Simulation summary

DFT (r2SCAN) gives LiTaSe$_3$ (C2) a formation energy relative to the convex hull of 0.0 meV/atom, an atomisation energy per atom of 4.44 eV/atom, a density of 6.01 g cm⁻³ and a formation energy with SOC of -1.018 eV/atom.